Simulation summary

Within r²SCAN with HSE06 band edges, F_O in Y₆WO₁₂ (space group R3̄) (site 18f at 0.03 0.22 0.4, in the growth that favours it most) is found to have a formation energy with Fermi level at valence band top (charge +1) of -3.00 eV and a formation energy with Fermi level at valence band top (charge 0) of 0.73 eV.
Within r²SCAN+rVV10 with HSE06 band edges, Al_Zn in Rb₂Zn₂AsP (space group P6̄m2) (site 1f at 2/3 1/3 0.5, in the growth that favours it most) is found to have a formation energy with Fermi level at valence band top (charge +1) of 0.15 eV, a formation energy with Fermi level at valence band top (charge 0) of 1.08 eV and a formation energy with Fermi level at valence band top (charge -1) of 2.67 eV.
Pb_Bi in Bi₂Si₂O₇ (space group C2/m) (in the growth that favours it most) was studied in r²SCAN with HSE06 band edges, where its formation energy with Fermi level at valence band top (charge 0) equals 0.71 eV and its formation energy with Fermi level at valence band top (charge -1) equals 1.66 eV.
Va_N in La₅O₂NS₄ (space group C2/m) (in the growth that favours it most) was studied in r²SCAN with HSE06 band edges (remark: further charges may be stable), where its formation energy with Fermi level at valence band top (charge +3) equals -3.48 eV, its formation energy with Fermi level at valence band top (charge +2) equals -2.43 eV and its formation energy with Fermi level at valence band top (charge +1) equals -0.45 eV.
Within r²SCAN with HSE06 band edges, Al_Zn in BaZn₂Si₂O₇ (space group Cmcm) (in the growth that favours it most) (remark: further charges may be stable) is found to have a formation energy with Fermi level at valence band top (charge +1) of -3.05 eV and a formation energy with Fermi level at valence band top (charge -1) of 7.43 eV.
Within r²SCAN+rVV10 with HSE06 band edges, Fe on Ga's site in GaAl3Sb4 (space group P-43m) (in the growth that favours it most) is found to have a formation energy with Fermi level at valence band top (charge +1) of 1.94 eV, a formation energy with Fermi level at valence band top (charge 0) of 1.55 eV, a formation energy with Fermi level at valence band top (charge -1) of 2.07 eV and a formation energy with Fermi level at valence band top (charge -2) of 3.51 eV.
Within r²SCAN+rVV10 with HSE06 band edges, Al_Sn in Mg₄SnSe₆ (space group Cc) (in the growth that favours it most) is found to have a formation energy with Fermi level at valence band top (charge +1) of -0.33 eV, a formation energy with Fermi level at valence band top (charge 0) of 0.23 eV and a formation energy with Fermi level at valence band top (charge -1) of 1.23 eV.
Within r²SCAN with HSE06 band edges, interstitial Mg in Mg6Se5S (space group C2/m) (in the growth that favours it most) (remark: further charges may be stable) is found to have a formation energy with Fermi level at valence band top (charge +2) of -1.56 eV and a formation energy with Fermi level at valence band top (charge +1) of 1.04 eV.
Within r²SCAN with HSE06 band edges, Hᵢ in rutile magnesium difluoride (in the growth that favours it most) (remark: further charges may be stable) is found to have a formation energy with Fermi level at valence band top (charge +1) of -2.82 eV, a formation energy with Fermi level at valence band top (charge 0) of 3.85 eV and a formation energy with Fermi level at valence band top (charge -1) of 10.50 eV.
Va_Ba in BaRh₂Ge₄S₆ (space group Pbca) (in the growth that favours it most) was studied in r²SCAN with HSE06 band edges (remark: further charges may be stable), where its formation energy with Fermi level at valence band top (charge -2) equals 2.89 eV.
Within r²SCAN+rVV10 with HSE06 band edges, Ni_Cu in Cu₂InAlTe₄ (space group I4̄2m) (in the growth that favours it most) (remark: further charges may be stable) is found to have a formation energy with Fermi level at valence band top (charge +2) of 1.22 eV, a formation energy with Fermi level at valence band top (charge +1) of 0.29 eV, a formation energy with Fermi level at valence band top (charge 0) of 0.70 eV and a formation energy with Fermi level at valence band top (charge -1) of 1.80 eV.
Within r²SCAN with HSE06 band edges, Nd on Ti's site in Ti2O(PO4)2 (space group P-1) (site 2i at 0.28 0.77 0.15, in the growth that favours it most) (remark: further charges may be stable) is found to have a formation energy with Fermi level at valence band top (charge +1) of 3.59 eV, a formation energy with Fermi level at valence band top (charge 0) of 3.45 eV and a formation energy with Fermi level at valence band top (charge -1) of 5.00 eV.
Within r²SCAN with HSE06 band edges, La on Ca's site in Sr2CaBN3 (space group P4/mmm) (in the growth that favours it most) is found to have a formation energy with Fermi level at valence band top (charge +1) of -1.18 eV and a formation energy with Fermi level at valence band top (charge 0) of 0.52 eV.
Within r²SCAN with HSE06 band edges, Oᵢ in NaCa₂IO₆ (space group P2₁/c) (in equilibrium with the phases into which the crystal would decompose) is found to have a formation energy with Fermi level at valence band top (charge 0) of 2.59 eV, a formation energy with Fermi level at valence band top (charge -1) of 6.46 eV and a formation energy with Fermi level at valence band top (charge -2) of 10.49 eV.
B on C's site in Al5C3N (space group P63mc) (site 2a at 0 0 0.35, in the growth that favours it most) was studied in r²SCAN with HSE06 band edges, where its formation energy with Fermi level at valence band top (charge -1) equals 0.86 eV.
Va_Zn in Zn₃BeTe₄ (space group P4̄3m) (in the growth that favours it most) was studied in r²SCAN+rVV10 with HSE06 band edges (remark: further charges may be stable), where its formation energy with Fermi level at valence band top (charge -1) equals 2.00 eV and its formation energy with Fermi level at valence band top (charge -2) equals 2.67 eV.